Calculated properties

We ran HSE06+D3 on Ga$_{11}$N$_{11}$HF [Pmn2$_{1}$] and found that its unit-cell volume (48 atoms) is 525.6 Å³. When the Ru-Cu-Al compound Ru$_{2}$Cu$_{3}$Al$_{3}$ [P$\bar{6}$m2] is calculated with SevenNet-l3i5 (machine-learned potential), the unit-cell volume is 117.5 Å³ and the number of atoms in the cell is 8.